* Ti$_{2}$ZrMoSe$_{8}$, substitutional S on the Se site (next to 1 Mo and 2 Ti) in a sheet, site fraction 1/16: r2SCAN+D3(BJ)-ATM (remark: doubtful: it includes the strain energy of another functional's geometry) ΔE$_{sub}$ -0.40 eV
* Ba$_{2}$GaBi$_{5}$ (I4mm, tetragonal), substitutional Sb on the Bi site (12-fold site), site fraction 1/20: TM (remark: doubtful: it includes the strain energy of another functional's geometry) ΔE$_{sub}$ -0.16 eV
* CaYNi$_{2}$As$_{2}$ (P6$_{3}$/mmc, hexagonal), substitutional Mn on the Ni site, site fraction 1/12: r2SCAN meta-GGA ΔE$_{sub}$ 0.79 eV
* SnTe$_{2}$ (P6$_{3}$mc, hexagonal), substitutional Sb on the Te site (site 1 of 2), site fraction 1/16: rVV10 ΔE$_{sub}$ -0.11 eV
* PdTe2 (P-3m1), Co substituting for Pd, 1 in 9: r2SCAN meta-GGA ΔE$_{sub}$ 0.57 eV
* AgInSe2 (R-3m), Ta substituting for Ag, 1 in 13: DFT-LDA (remark: doubtful: it includes the strain energy of another functional's geometry) ΔE$_{sub}$ -1.02 eV
* Cd2Si2PAs3 (C2), Se substituting for P, 1 in 4: r2SCAN+rVV10 ΔE$_{sub}$ 0.78 eV
* orthorhombic ZnSiN$_{2}$, substitutional As on the N site (site 2 of 2), site fraction 1/16: mBEEF (remark: doubtful: it includes the strain energy of another functional's geometry) ΔE$_{sub}$ 4.05 eV